Calculated properties

Bi2Cs3Br9 (space group #164), Br vacancy (V_Br), site 6i at 0.16 0.84 0.66, in the growth that favours it most by r2SCAN+rVV10 with HSE06 band edges -> formation energy with Fermi level in mid gap 0.76 eV
AlGaP2 (space group #115), Si incorporated on the Al sublattice (Si_Al), in the growth that favours it most by r2SCAN with HSE06 band edges -> formation energy with Fermi level in mid gap 0.01 eV
Sr3AlAs3 (space group Cmce), O on As's site, site 8f at 0 0.21 0.4, in the growth that favours it most by r2SCAN+rVV10 with HSE06 band edges -> formation energy with Fermi level in mid gap 1.07 eV
Zn2Rb2AsP (space group #187), As-on-P antisite defect (As_P), in the growth that favours it most by r2SCAN+rVV10 with HSE06 band edges -> formation energy with Fermi level in mid gap 0.01 eV
Al2Ca3P4 (space group #15), Ni incorporated on the Al sublattice (Ni_Al), in the growth that favours it most by r2SCAN with HSE06 band edges -> formation energy with Fermi level in mid gap 1.21 eV
Zn4SeS3 (space group #215), Sm incorporated on the Zn sublattice (Sm_Zn), in the growth that favours it most by r2SCAN with HSE06 band edges -> formation energy with Fermi level in mid gap 1.33 eV
Y6SeO12 (space group R-3), Y vacancy, in equilibrium with the phases into which the crystal would decompose by r2SCAN with HSE06 band edges -> formation energy with Fermi level in mid gap 4.28 eV
Zn5TeSe4 (space group #119), H interstitial defect (H_i), in the growth that favours it most by r2SCAN with HSE06 band edges -> formation energy with Fermi level in mid gap 2.12 eV
Hg2PBrCl (space group #12), Se incorporated on the Cl sublattice (Se_Cl), in equilibrium with the phases into which the crystal would decompose by r2SCAN+rVV10 with HSE06 band edges (remark: further charges may be stable) -> formation energy with Fermi level in mid gap 1.05 eV
AlZn2AgS4 (space group #121), Sr incorporated on the Ag sublattice (Sr_Ag), in the growth that favours it most by r2SCAN with HSE06 band edges -> formation energy with Fermi level in mid gap 1.96 eV
Cu3N (space group Pm-3m), Dy on Cu's site, in equilibrium with the phases into which the crystal would decompose by r2SCAN with HSE06 band edges (remark: further charges may be stable) -> formation energy with Fermi level in mid gap 1.98 eV
SiAs4Se8 (space group #216), H interstitial defect (H_i), in the growth that favours it most by r2SCAN+rVV10 with HSE06 band edges -> formation energy with Fermi level in mid gap 1.18 eV
BiSb7Te12 (space group C2/m), Te on Sb's site, site 4i at 0.39 0 0.19, in the growth that favours it most by r2SCAN+rVV10 with HSE06 band edges (remark: further charges may be stable) -> formation energy with Fermi level in mid gap 0.67 eV
Sb2Se3 (space group #12), Se vacancy (V_Se), site 4i at 0.12 0 0.96, in the growth that favours it most by r2SCAN+rVV10 with HSE06 band edges (remark: further charges may be stable) -> formation energy with Fermi level in mid gap 0.74 eV
AlScLa2O6 (space group #14), Mg incorporated on the Al sublattice (Mg_Al), in the growth that favours it most by r2SCAN with HSE06 band edges -> formation energy with Fermi level in mid gap -0.68 eV
β-In2S3, Zr incorporated on the In sublattice (Zr_In), site 16h at 0 0.02 0.67, in the growth that favours it most by r2SCAN with HSE06 band edges (remark: further charges may be stable) -> formation energy with Fermi level in mid gap -0.26 eV